Computed values

We ran HSE06 on FeV₂O₆ (iron vanadium oxide) in P2₁/c and found that its max abs(m) in Fe atomic spheres is 3.93 Bohr magnetons, its max abs(m) in V atomic spheres is 0.72 Bohr magnetons and its max abs(m) in O atomic spheres is 0.11 Bohr magnetons.
When Li2CeCuCl8 in P-1 is calculated with r2SCAN+rVV10, the distance to the convex hull is 64 meV/atom, the cohesive energy per atom is 3.65 eV atom⁻¹ and the calculated density is 3.04 g cm⁻³.
We ran r2SCAN with HSE06 band edges on the point defect Liᵢ in silicon(IV) oxide in Cc (at the chemical potential limit most favorable to the defect) and found that its E_form at the VBM (q = 0) is 3.26 eV.
We ran r2SCAN + SOC on electron transport in lithium hydrogen fluoride in R3̄m and found that its thermoelectric power at 600 K and a carrier density of 1e+18 cm⁻³ is -546 uV/K, its thermoelectric power at 600 K and a carrier density of 1e+19 cm⁻³ is -349 uV/K, its thermoelectric power at 600 K and a carrier density of 1e+20 cm⁻³ is -165 uV/K and its thermoelectric power at 600 K and a carrier density of 1e+21 cm⁻³ is -47 uV/K.
When the Ti-Ru-Al compound TiRu₄Al₃ in I4/mmm is calculated with r²SCAN, the Ru quadrupolar coupling constant CQ (absolute value) is 11.1 MHz and the maximum ruthenium nuclear quadrupole resonance (NQR) frequency is 3.28 MHz.
When KBOC in R3m is calculated with optB86b-vdW, the formation energy per atom is -2.51 eV atom⁻¹.
We ran PBEsol on BaNi₄O₇ (barium nickel oxide) in P6₃/m and found that its min. optical phonon freq. at Γ (imag. as negative) is 57.25 cm-1.
We ran r2SCAN + SOC on CdAl2I8 in C2/m and found that its hole-band spin splitting is 0.00 meV, its linear spin-splitting coefficient for holes is 0.00 eV Å, its conduction band spin-splitting energy is 0.00 meV and its conduction-band spin-splitting constant α is 0.00 eV Å.
We ran r2SCAN+SOC on the Mo-Nb-W compound Mo₂NbW₅ in Cmmm and found that its volume is 16.1 Å³ per atom.
When NaCaVO₄ (sodium calcium vanadium oxide) in Cmcm is calculated with HSE06, the ε∞ is 2.97, the RI is 1.72, the optical anisotropy Δn is 0.092, the reflectivity below the band gap is 0.071 and the optical polarizability is 9.19 Å³ per formula unit.
We ran r²SCAN on Hf₃NbGa₂N₂ (hafnium niobium gallium nitride) in P3m1 and found that its calculated density is 10.97 g cm⁻³, its mean NN distance is 2.375 Å, its unit-cell parameter a is 3.180 Å, its c is 13.76 Å and its mean distance between the hafnium site and the 3 closest atoms is 2.223 Å.
When Rb3ReO5 in P-421m is calculated with r2SCAN0, the computed Eg^dir is 5.08 eV, the calculated density is 5.09 g cm⁻³ and the ΔE vs. competing phases is 8 meV/atom.
We ran r2SCAN+DMFT at 600 K with a fixed double counting on the Zr-Nb-Fe compound ZrNb₃Fe₈ in P3̄m1 and found that its relative DMFT spectral weight of the magnetic ions at the poorer gap edge (taken as 0 for no gap or a gap set by a wide band) is 0.00 %.
When NASICON-type NaSn₂(PO₄)₃ in R3̄ is calculated with HSE06, the computed Eg^dir is 5.82 eV, the computed band gap with SOC is 5.77 eV and the computed min. direct gap (incl. SOC) is 5.82 eV.
When Zr₄CuP (zirconium copper phosphide) in P4/mcc is calculated with r²SCAN, the energy below which phonons contribute half of the electrical resistivity at 77 K is 15 meV.
We ran r2SCAN+rVV10 on La₂YP₃ (lanthanum yttrium phosphide) in P3̄m1 and found that its λ at the reflectance dip is 500 nm and its R at the reflectance dip is 31 %.